First-principles data

formula, space group, system, method, remark, surface energy [J/m2]
Rb2TlP7(110), "Cc, #9", -, r²SCAN+rVV10, perhaps lowered by a distortion, 0.33
Cu2NbSbO6(111), "C2/m, #12", -, DFT-r2SCAN, -, 0.64
Bi2WO6 (bismuth tungstate), "C2/m, #12", "(20-1) slab, terminated by 2 O, with O beneath", DFT-r2SCAN, -, 0.54
Mg4SiS6(201), "Cc, #9", -, DFT-r2SCAN, -, 0.54
Ni5B2(201), "C2/c, #15", spin-restricted, DFT-r2SCAN, -, 2.64
beta-VO(SO4), Pnma, (011) surface, r²SCAN+rVV10, -, 0.74
Na5BrI4(100), "I4/mmm, #139", slab thickness = 9.0 Å, DFT (LDA), doubtful: it includes the strain energy of another functional's geometry, 0.30
Pd3Ge(010), "Pnma, #62", slab thickness = 7.8 Å, DFT-PBEsol, -, 1.85
LaAuZnP2(20-1), "Cm, #8", -, DFT-r2SCAN, -, 0.48
Th3Sn2S3(112), "I4/mmm, #139", -, r²SCAN+rVV10, -, 1.00
Cu2Al2TeS3(001), "C2, #5", -, r²SCAN+rVV10, -, 0.60
TbMn6Ge6(20-21), "P6/mmm, #191", -, RPBE, -, 1.36
TmS2 (thulium disulfide), "P4/nmm, #129", (111) slab, r²SCAN+rVV10, -, 0.74
Cd2GeS4, I-42m, (211) surface, DFT-r2SCAN, -, 0.42
K3Sb2, C2/c, "(110) surface, 19.3 Å film", PET-OMAD-S (machine-learned potential), -, 0.13
SrZn2P2, P-3m1, "(10-12) surface, ending in P over Zn", DFT-r2SCAN, -, 0.70